Computed values

Formula, Symmetry, Theory, Result
Ni11Fe4Mn, Cm, MACE-MPA-0 (machine-learned potential), cell volume V 361.5 Å³; number of formula units Z 2
ZrTiSi2O8, I-4, rigid-ion Morse (force field), cell volume V (24 atoms) 238.9 Å³
Sn2Ge7Si3, P3m1, HISS, cell volume V 282.6 Å³; number of atoms in the cell 12; volume per atom 23.55 Å³
Rb3CmP2S8, P21, r2SCAN+rVV10, cell volume V 739.5 Å³; number of atoms in the cell 28; volume per atom 26.41 Å³
InGa2PSb2, I-4m2, DFT (r2SCAN), cell volume V 331.7 Å³; number of atoms in the cell 12
LiMgCo2H6, P4/mmm, DFT (r2SCAN), cell volume V (10 atoms) 69.10 Å³
BeMg3STe3, R3m, PET-OMat-S (machine-learned potential), "cell volume V (hexagonal axes, 24 atoms) 679.1 Å³"
Mg3ZnO4, P-43m, PET-OMat-S (machine-learned potential), cell volume V 98.32 Å³; number of formula units Z 1
GdAg2, I4/mmm, DFT (PBE), cell volume V (6 atoms) 134.2 Å³
SnGeCO, P3m1, DFT (PBEsol), cell volume V 60.99 Å³; number of atoms in the cell 4; volume per atom 15.25 Å³
SnIn3Cu2, Amm2, DFT (PBEsol), cell volume V (Z = 2) 243.6 Å³; volume per atom 20.30 Å³
IrSbI, P21/c, DFT (r2SCAN), cell volume V (Z = 4) 282.1 Å³